Computed values

With DFT-PBEsol, we obtain for Nb4AsP3 (#8) a unit cell volume of 254.8 Å³ and a number of atoms in the cell of 16. With DFT (r2SCAN), we obtain for Ca8MnGe (P4/nmm) a unit cell volume of 737.0 Å³ and a number of formula units Z of 2. Calculations on Mg3HgO4 (#187) with hybrid DFT (HSE06) yield a unit cell volume of 103.6 Å³ and a number of atoms in the cell of 8. Calculations on Co2NiAl6 (P-3m1) with DFT-PBE yield a unit cell volume (9 atoms) of 136.4 Å³.